{"compound": "HgTeI", "space_group": "C2/m", "method": "r2SCAN+rVV10", "mean electron effective mass [electron masses]": 0.20}
{"compound": "ZrRuGa2", "space_group": "P21/m", "method": "DFT (r2SCAN)", "nearest neighbours (Ga–Ga) [Å]": 2.50, "nearest neighbours (Ru–Ga) [Å]": 2.55, "nearest neighbours (Zr–Ru) [Å]": 2.73}
{"compound": "Co3Al2B2", "space_group": "Cmmm", "method": "DFT (PBEsol)", "volume [Å³ per atom]": 9.6}
{"compound": "NaBa4Sb3O12", "space_group": "Im-3m", "method": "DFT (r2SCAN)", "vibrational free energy (50 K) [meV/atom]": 55, "vibrational free energy (100 K) [meV/atom]": 53, "vibrational free energy (200 K) [meV/atom]": 41, "vibrational free energy (298 K) [meV/atom]": 20, "vibrational free energy (600 K) [meV/atom]": -83, "vibrational free energy (1000 K) [meV/atom]": -275}
{"compound": "Nb5MnIr4", "space_group": "P4/mmm", "method": "PET-OMat-S (machine-learned potential)", "remark": "doubtful: the cell is unstable against strain in DFT", "shear modulus (Hill average) [GPa]": 58.26, "Young's modulus (Hill average) [GPa]": 161.5, "elastic constant C11 [GPa]": 379.2, "elastic constant C12 [GPa]": 131.6, "elastic constant C13 [GPa]": 182.7, "elastic constant C33 [GPa]": 383.2}
{"compound": "Ta4Mo3", "space_group": "R-3m", "method": "MACE-MPA-0 (machine-learned potential)", "elastic constant C44 [GPa]": 113.2, "Poisson's ratio (Hill average)": 0.351, "longitudinal speed of sound in a polycrystal [km/s]": 5.181, "transverse speed of sound in a polycrystal [km/s]": 2.483, "elastic Debye temperature [K]": 323.6}
{"compound": "SrIrO3", "space_group": "C2/c", "method": "DFT (r2SCAN)", "width of hyperbolic range [eV]": 0.00, "mean interband ε2 from 800 to 2500 nm": 4.7}
{"compound": "Mg2Cu", "space_group": "Fddd", "method": "DFT (r2SCAN)", "electrons per atom (filled shells, Cu 3d)": 9.8, "band centre from the Fermi level (filled shells, Cu 3d) [eV]": -3.39}